Computed values

MnS3Sb (space group #62) | HSE06 | theoretical direct band gap: 0.63 eV
Ge3Ni2Sc (space group #139) | r²SCAN | number of electrons in occupied 3d states per Sc atom: 1.8 | band center ε_3d − EF of occupied Sc states: -2.09 eV | number of electrons in occupied 3d states per Ni atom: 8.9 | band center ε_3d − EF of occupied Ni states: -2.38 eV | number of electrons in occupied 4s states per Ge atom: 1.4 | band center ε_4s − EF of occupied Ge states: -9.20 eV